Computed values

Compound	Symmetry	System	experiment	Method	Linear-response Curie temperature TC [K]
B2 FeCo	Pm-3m	transition: Curie	Curie temperature = 980 °C (ordered cubic, CsCl type)	PBE linear response, Monte Carlo	1879
cubic CuFeCr4Se8	F-43m	-	-	r²SCAN linear response, Monte Carlo	288
tetragonal Ni9H	I4/mmm	transition: Curie	-	PBE linear response, Monte Carlo	423
Mn3Ni8Cu2Ga3	Pmmm	transition: Curie	-	PBE linear response, Monte Carlo	441